With PBEsol, at the ground state's structure, we obtain for lithium strontium orthosilicate [P3₁21] an estimated depth of Ce³⁺'s 5d level below the conduction band of 1.01 eV.
With r2SCAN+U, at the ground state's structure, we obtain for BaLuHO₂ [P3₂21] an estimated depth of Ce³⁺'s 5d level below the conduction band of 0.85 eV.
Calculations on La₃Si₂O₇Cl₃ [P2₁] with r2SCAN+U, at the ground state's structure yield an estimated depth of Ce³⁺'s 5d level below the conduction band of 0.86 eV.
Calculations on Sr₃Al₂Si₃O₁₂ [Ia3̄d] with PBEsol, at the ground state's structure yield an estimated depth of Ce³⁺'s 5d level below the conduction band of 1.10 eV.
With r2SCAN+U, at the ground state's structure, we obtain for SrYAl3O7 [Cmm2] an estimated depth of Ce³⁺'s 5d level below the conduction band of 0.64 eV.